First-principles data

Calculations on ordered Mg0.25Cd0.75Te [R3m] with GGA-PBEsol yield a volume per atom of 34 Å3/atom.
With r²SCAN, we obtain for YRh3Sn2 [P6mm] a volume per atom of 20 Å3/atom.
With PET-MAD-S 1.6 (machine-learned potential), we obtain for PtPd2Cd [P4/mmm] a volume per atom of 16 Å3/atom.
Calculations on Cs2CoSnO4 [I-4] with r2SCAN+U yield a volume per atom of 20 Å3/atom.